{"compound": "IrKHCl6", "space_group": "P1", "method": "hybrid DFT (HSE06)", "calculated band gap Eg [eV]": 1.50}
{"compound": "Co7Ti6", "space_group": "R-3m", "method": "DFT (r2SCAN)", "saturation magnetization [T]": 0.40, "spin polarization of the density of states at the Fermi level [%]": -10}
{"compound": "(100)-oriented Al4Np surface", "space_group": "Imma", "system": "d_slab = 6.6 Å", "method": "SOGGA", "remark": "not the ground state", "largest single-site spin moment (m_max) [μB]": 3.903}
{"compound": "Bi4AlIn3", "space_group": "P-43m", "method": "DFT (r2SCAN)", "shear modulus [GPa]": 19, "Young's modulus (Y) [GPa]": 48}
{"compound": "(10-12)-oriented BiBaLi7 surface", "space_group": "P3m1", "method": "DFT (PBEsol)", "surface formation energy [J m⁻²]": 0.42}
{"compound": "film of SrO(100) on NiBr2(0001)", "method": "r2SCAN+rVV10", "work of separation per unit area [J m⁻²]": 0.341, "minimum interfacial distance [Å]": 3.43, "interface dipole potential step ΔV [eV]": -0.993}
{"compound": "K2Se(110)/CuBS2(101) heterostructure", "method": "r2SCAN+rVV10 with HSE06 band edges", "valence band offset (K2Se relative to CuBS2) [eV]": -0.31, "conduction band offset (K2Se relative to CuBS2) [eV]": -0.08}
{"compound": "GaLiBr4", "space_group": "P21/c", "system": "electron carriers", "method": "HSE06+SOC", "Seebeck coefficient S at T = 900 K and doping concentration 1e+18 cm⁻³ [μV/K]": -576, "Seebeck coefficient S at T = 900 K and doping concentration 1e+19 cm⁻³ [μV/K]": -379, "Seebeck coefficient S at T = 900 K and doping concentration 1e+20 cm⁻³ [μV/K]": -197, "Seebeck coefficient S at T = 900 K and doping concentration 1e+21 cm⁻³ [μV/K]": -83}
{"compound": "AuNi2Te3", "space_group": "P-3m1", "method": "DFT (r2SCAN)", "tellurium electric field gradient (Vzz) [×10²¹ V/m²]": 19.7, "(Vxx − Vyy)/Vzz at the Te site": 0.60}
{"compound": "TaZrVN3", "space_group": "P-6", "method": "SevenNet-0 (machine-learned potential)", "formation energy from the elements [eV/atom]": -1.01}
{"compound": "RbAgAuCl6", "space_group": "P1", "method": "hybrid DFT (HSE06)", "calculated minimum direct band gap [eV]": 1.66, "calculated band-gap energy (incl. SOC) [eV]": 1.54}
{"compound": "ZnIr4Y2Ge3", "space_group": "P-4m2", "method": "DFT (r2SCAN)", "CIE 1976 lightness": 77, "CIELAB a* (+ red, − green)": -2, "CIELAB b*": 2, "colour coordinate C* (CIELAB)": 3}
{"compound": "Ga2ZnTi5", "space_group": "C2/m", "method": "DFT (r2SCAN)", "lattice parameter along the a axis [Å]": 5.659, "lattice constant b [Å]": 5.659, "c-axis length [Å]": 8.382}
{"compound": "Cd2RbCsP2", "space_group": "P4mm", "method": "hybrid DFT (HSE06)", "calculated direct band gap [eV]": 1.237}
{"compound": "IrOsBaP2", "space_group": "I-4m2", "method": "DFT (r2SCAN)", "calculated band gap Eg [eV]": 0.00}
{"compound": "Sr2SiAl7", "space_group": "P-4m2", "method": "DFT (LDA)", "formation energy from the elements [eV/atom]": -0.22}
{"compound": "SmCsP4O12", "space_group": "P21/c", "method": "DFT (r2SCAN)", "electron effective mass [m0]": 0.59}
{"compound": "Ni6Rh2Mn", "space_group": "C2/m", "method": "hybrid DFT (HSE06)", "remark": "doubtful: it includes the strain energy of another functional's geometry", "formation energy from the elements [eV/atom]": -0.12}
{"compound": "TiZrTaSe6", "space_group": "P3m1", "system": "-1.5% biaxial strain in the (0001) plane", "method": "r2SCAN+rVV10", "lattice parameter along the a axis [Å]": 3.555, "c-axis length [Å]": 18.64, "calculated density [g/cm3]": 6.462, "average nearest-neighbor distance [Å]": 2.602, "shortest Ta nearest-neighbour distance [Å]": 2.605, "longest Ta–X distance (X = first-shell neighbor) [Å]": 2.606}
{"compound": "HgSnTeO6", "space_group": "P-31c", "method": "DFT (r2SCAN)", "shortest Te–O bond length [Å]": 1.94, "shortest Sn–O bond length [Å]": 2.07, "shortest Hg–O bond length [Å]": 2.40}
{"compound": "FeInCaF6", "space_group": "P312", "method": "r2SCANh", "mean atomic volume [A^3/atom]": 17.6}
{"compound": "Sc2S3", "space_group": "Fddd", "system": "Cu at the Sc position (site 2 of 2), 1 in every 16 substituted", "method": "DFT (r2SCAN)", "lattice parameter along the a axis [Å]": 7.353, "lattice constant b [Å]": 10.43, "c-axis length [Å]": 22.06, "average nearest-neighbor distance at the 6-coordinate dopant site [Å]": 2.521, "ΔV/V (per-atom volumes) [%]": -0.996}
{"compound": "WLa3O7", "space_group": "P21/m", "method": "r2SCAN+U", "E(VB) − E(VB−1) in the spin channel of the valence-band maximum [eV]": 1.99}
{"compound": "KAuSi2", "space_group": "P4/mmm", "method": "optPBE-vdW", "formation energy from the elements [eV/atom]": 0.36}